DFT results

When orthorhombic Ba₂YInO₅ (Cmc2₁) (T/K = 300) is calculated with r2SCAN meta-GGA, the median speed of heat-carrying phonons along the highest-κ direction is 1.7 km s⁻¹ and the median lifetime of phonons carrying heat along the best-conducting direction is 4.6 ps.
When monoclinic ordered Zr₀.₅Ti₀.₅S₃ (Pm) (T/K = 600) is calculated with r2SCAN+rVV10, the median group speed of heat-carrying modes in the direction of poorest heat conduction is 2.1 km s⁻¹ and the median lifetime of heat-carrying phonons along the direction of lowest thermal conductivity is 23 ps.
We ran r2SCAN meta-GGA on YMoN3 (C2/c) (at 300 K) and found that its median group speed of heat-carrying modes in the direction of poorest heat conduction is 2.0 km s⁻¹ and its median lifetime of heat-carrying phonons along the direction of lowest thermal conductivity is 11 ps.
When orthorhombic GaTeCl (Pnnm) (T/K = 600) is calculated with r2SCAN+rVV10, the median group speed of heat-carrying modes in the direction of poorest heat conduction is 1.1 km s⁻¹ and the median lifetime of heat-carrying phonons along the direction of lowest thermal conductivity is 22 ps.
We ran r2SCAN+rVV10 on tetragonal AlPS₄ (P-42c) (T/K = 300) and found that its median speed of heat-carrying phonons along the highest-κ direction is 3.9 km s⁻¹ and its median lifetime of phonons carrying heat along the best-conducting direction is 3.0 ps.
We ran r2SCAN+U on tavorite LiFe(SO4)F (P-1) (at 300 K) and found that its median vg (heat carriers) is 2.7 km s⁻¹.
When monoclinic RbFeSe₂ (C2/c) (T/K = 300) is calculated with r2SCAN+rVV10, the median speed of heat-carrying phonons along the highest-κ direction is 1.4 km s⁻¹ and the median lifetime of phonons carrying heat along the best-conducting direction is 3.4 ps.
We ran r2SCAN meta-GGA on Cs3AuGe4 (Pmmn) (at 300 K) and found that its median group speed of heat-carrying modes in the direction of poorest heat conduction is 0.77 km s⁻¹ and its median lifetime of heat-carrying phonons along the direction of lowest thermal conductivity is 11 ps.
We ran r2SCAN+U on rhombohedral LiMn₃(HSeO₃)₆(SeO₃)₂ (R-3) (T/K = 300) and found that its median vg (heat carriers) is 2.1 km s⁻¹.
We ran r2SCAN+U on monoclinic MnV₄O₁₂ (C2) (T/K = 300) and found that its median vg (heat carriers) is 2.0 km s⁻¹.
We ran r2SCAN meta-GGA on hexagonal Cs₃B₆H₁₂Se₄Br (P6₃mc) (T/K = 300) and found that its median vg (heat carriers) is 1.3 km s⁻¹.
We ran r2SCAN+rVV10 on monoclinic FeTaTe₃ (P2₁/m) (T/K = 600) and found that its median speed of heat-carrying phonons along the highest-κ direction is 1.3 km s⁻¹ and its median lifetime of phonons carrying heat along the best-conducting direction is 9.1 ps.
We ran r2SCAN+U+rVV10 on trigonal Mn₂PdO₆ (P-31m) (T/K = 300) and found that its median speed of heat-carrying phonons along the highest-κ direction is 3.9 km s⁻¹ and its median lifetime of phonons carrying heat along the best-conducting direction is 24 ps.
We ran r2SCAN meta-GGA on orthorhombic Ca₂PtO₄ (Pbam) (T/K = 600) and found that its median group speed of heat-carrying modes in the direction of poorest heat conduction is 2.0 km s⁻¹ and its median lifetime of heat-carrying phonons along the direction of lowest thermal conductivity is 3.8 ps.
We ran r2SCAN+rVV10 on rhombohedral Sc₂CF₂ (R-3m) (T/K = 600) and found that its median group speed of heat-carrying modes in the direction of poorest heat conduction is 2.0 km s⁻¹ and its median lifetime of heat-carrying phonons along the direction of lowest thermal conductivity is 6.7 ps.
When PdSnSe3 (C2/m) (at 300 K) is calculated with r2SCAN+rVV10, the median group speed of heat-carrying modes in the direction of poorest heat conduction is 0.73 km s⁻¹ and the median lifetime of heat-carrying phonons along the direction of lowest thermal conductivity is 26 ps.
We ran r2SCAN meta-GGA on tetragonal Li₄SrN₂ (I4₁/amd) (T/K = 300) and found that its median group speed of heat-carrying modes in the direction of poorest heat conduction is 3.0 km s⁻¹ and its median lifetime of heat-carrying phonons along the direction of lowest thermal conductivity is 20 ps.
We ran r2SCAN+U on orthorhombic BaVSi₂O₇ (Cmcm) (T/K = 300) and found that its median group speed of heat-carrying modes in the direction of poorest heat conduction is 2.7 km s⁻¹ and its median lifetime of heat-carrying phonons along the direction of lowest thermal conductivity is 15 ps.
When TbB3O6 (Pbcn) (at 600 K) is calculated with r2SCAN meta-GGA, the median speed of heat-carrying phonons along the highest-κ direction is 2.9 km s⁻¹ and the median lifetime of phonons carrying heat along the best-conducting direction is 0.65 ps.
When monoclinic MgCoP₄O₁₂ (C2/c) (T/K = 300) is calculated with r2SCAN+U, the median vg (heat carriers) is 3.1 km s⁻¹.
When Ag2O3 (Fdd2) (at 300 K) is calculated with r2SCAN meta-GGA, the median group speed of heat-carrying modes in the direction of poorest heat conduction is 1.5 km s⁻¹ and the median lifetime of heat-carrying phonons along the direction of lowest thermal conductivity is 33 ps.
When GdCuO3 (Pnma) (at 600 K) is calculated with r2SCAN meta-GGA, the median speed of heat-carrying phonons along the highest-κ direction is 2.4 km s⁻¹ and the median lifetime of phonons carrying heat along the best-conducting direction is 5.7 ps.
We ran r2SCAN meta-GGA on monoclinic Y₄N₂SeS₂ (C2/m) (T/K = 300) and found that its median speed of heat-carrying phonons along the highest-κ direction is 2.4 km s⁻¹ and its median lifetime of phonons carrying heat along the best-conducting direction is 14 ps.
We ran r2SCAN meta-GGA on monoclinic MgB₂O₄ (C2/c) (T/K = 600) and found that its median speed of heat-carrying phonons along the highest-κ direction is 4.3 km s⁻¹ and its median lifetime of phonons carrying heat along the best-conducting direction is 1.7 ps.
We ran r2SCAN+rVV10 on tetragonal Cu₂CrS₄ (P-42m) (T/K = 600) and found that its median group speed of heat-carrying modes in the direction of poorest heat conduction is 1.5 km s⁻¹ and its median lifetime of heat-carrying phonons along the direction of lowest thermal conductivity is 13 ps.
When orthorhombic Pt₂AlCrO₈ (Immm) (T/K = 300) is calculated with r2SCAN meta-GGA, the median group speed of heat-carrying modes in the direction of poorest heat conduction is 2.5 km s⁻¹ and the median lifetime of heat-carrying phonons along the direction of lowest thermal conductivity is 25 ps.
When monoclinic Cs₂UO₂Cl₄ (C2/m) (T/K = 300) is calculated with r2SCAN+rVV10, the median vg (heat carriers) is 1.3 km s⁻¹.